1. Cu2ZnSiTeSe3 (Cm), electrons: HSE06+SOC 600 K Seebeck coefficient when doped to 1e+18 carriers per cubic centimeter -409 μV K⁻¹, 600 K Seebeck coefficient when doped to 1e+19 carriers per cubic centimeter -231 μV K⁻¹, 600 K Seebeck coefficient when doped to 1e+20 carriers per cubic centimeter -101 μV K⁻¹